DFT results

* monoclinic NiNbO₄ (C2/m): r2SCAN+U density 4.90 g/cc
* MoMn3Ga2C2 (P3m1): DFT-r2SCAN density 7.45 g/cc, energy relative to the most stable decomposition products 34 meV atom⁻¹, energy of cohesion 4.68 eV/atom, N(EF) 0.46 per eV per atom
* tetragonal TaNbPt₃ (P4mm): DFT-r2SCAN density 17.33 g/cc, average distance from each atom to its closest neighbor 2.731 angstrom, a-axis length 3.383 angstrom, cell parameter along the c axis 14.38 angstrom, avg. 1NN shell distance (Pt site) 2.795 angstrom
* tetragonal K₄Mg₂OsNbO₆F₆ (I4/mmm): r2SCAN+rVV10 density 4.65 g/cc, energy relative to the most stable decomposition products 60 meV atom⁻¹, energy of cohesion 5.09 eV/atom
* glassy Si₀.₉₁B₀.₀₉O₁.₀₂N₀.₆₂: r2SCAN+rVV10 (remark: a learned potential made the glass) density 2.436 g/cc, Young's modulus E 110.699 GPa, average cation coordination number 3.875, average bond distance 1.659 angstrom, formation energy -2.074 eV/atom
* monoclinic Au₅In₂ (C2/c): DFT-r2SCAN density 15.3 g/cc
* tetragonal Mg₂Si (P4₂/mnm): DFT-r2SCAN density 1.73 g/cc, energy of cohesion 2.68 eV/atom, N(EF) 0.092 per eV per atom [expt.: Mg2Si (Fm-3m): density = 2 g/cm³ (300 K, X-ray)]
* monoclinic Re₂Ru₃Os₂Ir₅ (Pm): DFT-r2SCAN density 19.92 g/cc, energy relative to the most stable decomposition products 0 meV atom⁻¹, energy of cohesion 7.30 eV/atom, N(EF) 0.66 per eV per atom
* NaLaSSe (R3m): DFT-r2SCAN density 4.189 g/cc, average distance from each atom to its closest neighbor 2.966 angstrom, a-axis length 4.297 angstrom, cell parameter along the c axis 20.30 angstrom, average of the 6 shortest interatomic distances from the Na site 3.049 angstrom
* tetragonal Fe₄GaAl₆ (I4mm), NM calculation: DFT-r2SCAN density 5.34 g/cc, energy of cohesion 3.95 eV/atom, N(EF) 0.963 per eV per atom
* SnSi7 (I-42m): DFT-r2SCAN density 3.025 g/cc, average distance from each atom to its closest neighbor 2.382 angstrom, a-axis length 5.577 angstrom, cell parameter along the c axis 11.13 angstrom, average of the 4 shortest interatomic distances from the Sn site 2.560 angstrom
* tetragonal CuMg₂F₆ (P4₂/mnm): DFT-r2SCAN density 3.81 g/cc
* glassy HfO₂-MgO (molar ratio 81:19): r2SCAN+rVV10 (remark: a learned potential made the glass) density 8.656 g/cc, Young's modulus E 142.688 GPa, average cation coordination number 6.098, average bond distance 2.092 angstrom, formation energy -3.610 eV/atom
* MgHg4S2Se3 (R3m): DFT-r2SCAN density 6.810 g/cc, average distance from each atom to its closest neighbor 2.591 angstrom, a-axis length 4.267 angstrom, cell parameter along the c axis 52.32 angstrom, average of the 4 shortest interatomic distances from the Hg site 2.635 angstrom
* cubic V₅SiO₈ (F-43m): r2SCAN+U density 4.69 g/cc, energy relative to the most stable decomposition products 15 meV atom⁻¹
* glassy Se₃₀As₂₉Ag₂₂Ge₁₉: r2SCAN+rVV10 (remark: a learned potential made the glass) density 5.81 g/cc
* rhombohedral ScTiP₂ (R-3m): r2SCAN+rVV10 density 3.82 g/cc, energy relative to the most stable decomposition products 51 meV atom⁻¹, energy of cohesion 5.53 eV/atom, N(EF) 0.53 per eV per atom
* anatase-type ZrO₂: DFT-r2SCAN density 4.75 g/cc, energy relative to the most stable decomposition products 48 meV atom⁻¹, energy of cohesion 7.48 eV/atom [expt.: ZrO2 (P21/c): cohesive energy = 7.59 eV per atom (atomization enthalpy at 298 K, from measured heats, thermochemical cycle); ZrO2 (α, P21/c): density = 5.68 g/cm³]
* Na2AlNiO4 (P2/m): DFT-r2SCAN (remark: not the ground state) density 4.265 g/cc, average distance from each atom to its closest neighbor 1.992 angstrom, a-axis length 4.937 angstrom, unit-cell edge length b 2.942 angstrom, cell parameter along the c axis 5.472 angstrom, conventional-cell β 106.5 deg
* half-Heusler TiPtSn (F-43m): r2SCAN+rVV10 density 10.23 g/cc, energy relative to the most stable decomposition products -244 meV atom⁻¹, energy of cohesion 5.77 eV/atom
* B4As3P (Cm): DFT-r2SCAN density 4.718 g/cc, average distance from each atom to its closest neighbor 2.017 angstrom, a-axis length 12.42 angstrom, unit-cell edge length b 3.322 angstrom, cell parameter along the c axis 5.754 angstrom, conventional-cell β 117.6 deg
* Mg2CdSe3 (C2/c): r2SCAN+rVV10 density 5.20 g/cc, energy relative to the most stable decomposition products 35 meV atom⁻¹, energy of cohesion 3.37 eV/atom
* tetragonal Sr₂RuNbO₆ (I4/m): DFT-r2SCAN density 6.15 g/cc, energy relative to the most stable decomposition products 7 meV atom⁻¹, energy of cohesion 6.03 eV/atom, N(EF) 0.27 per eV per atom
* NiPt6Zn (P4/mmm): DFT-r2SCAN density 18.5 g/cc
* orthorhombic CuSc₂Te₂F₄ (Pmm2): r2SCAN+rVV10 density 4.38 g/cc, energy relative to the most stable decomposition products 47 meV atom⁻¹, energy of cohesion 5.12 eV/atom, N(EF) 0.18 per eV per atom
* tetragonal V₂MoMn₃ (P4/mmm): DFT-r2SCAN density 7.44 g/cc
* orthorhombic ZnIn₅ (Cmmm): DFT-r2SCAN density 7.262 g/cc, average distance from each atom to its closest neighbor 3.099 angstrom, a-axis length 4.881 angstrom, unit-cell edge length b 13.54 angstrom, cell parameter along the c axis 4.425 angstrom, average of the 12 shortest interatomic distances from the In site 3.270 angstrom
* monoclinic Mg₂₀PdZr₉O₄₀ (C2/m): DFT-r2SCAN density 3.81 g/cc, energy relative to the most stable decomposition products 109 meV atom⁻¹, energy of cohesion 5.96 eV/atom
* triclinic ordered Zr₁.₅Ti₁.₅Mo₂Te₁.₅Se₃.₅S₅ (P1): r2SCAN+rVV10 density 5.02 g/cc, energy relative to the most stable decomposition products 24 meV atom⁻¹, energy of cohesion 5.00 eV/atom, N(EF) 0.13 per eV per atom
* CdSnF4 (C2/c): DFT-PBEsol density 5.51 g/cc, energy relative to the most stable decomposition products 34 meV atom⁻¹
* TlGeSe3 (P-1): DFT-r2SCAN density 5.66 g/cc, energy relative to the most stable decomposition products 49 meV atom⁻¹, energy of cohesion 3.04 eV/atom
* rhombohedral Y₂AlRh₂F₁₅ (R-3c): DFT-r2SCAN density 4.28 g/cc, energy relative to the most stable decomposition products 49 meV atom⁻¹, energy of cohesion 5.04 eV/atom